DFT results

According to r²SCAN+U, Li7Ni5O12 (C2, monoclinic) has a mean atomic volume of 8.1 Å³ per atom.

According to SG4, VMoIr10 (Imm2, orthorhombic) has a mean atomic volume of 14.0 Å³ per atom.

At the vdW-DF-cx level, In2S2Te (Cc, monoclinic) shows a mean atomic volume of 29.4 Å³ per atom.

According to r2SCAN, Ni6CuZn2 (C2/m, monoclinic) has a mean atomic volume of 11.0 Å³ per atom.

According to r²SCAN+rVV10, CaLaNi (Immm, orthorhombic) has a mean atomic volume of 28.9 Å³ per atom.

According to EAM (force field), TiTa7 (P4/mmm, tetragonal) has a mean atomic volume of 18.0 Å³ per atom.

According to r2SCAN, FeZnSb2 (P-3m1, trigonal) has a mean atomic volume of 20.7 Å³ per atom.

According to r²SCAN+rVV10+SOC, MgZn3S4 (C2/m) has a mean atomic volume of 16.4 Å³ per atom.